{"formula": "trigonal GaAl3N3As", "sg": "P3m1, trigonal", "xc": "N12", "cell volume V (Z = 1) [Å³]": 100.5}
{"formula": "Hf2MoC3", "sg": "C2/m", "xc": "HISS", "cell volume V [Å³]": 137.5, "number of atoms in the cell": 12}
{"formula": "monoclinic MgSbTe2I", "sg": "C2/m, monoclinic", "xc": "PET-OMAD-S (machine-learned potential)", "cell volume V [Å³]": 634.8, "number of formula units Z": 4}
{"formula": "monoclinic Sc3Co4Ga2", "sg": "C2/m, monoclinic", "xc": "r2SCAN meta-GGA", "cell volume V (18 atoms) [Å³]": 288.7}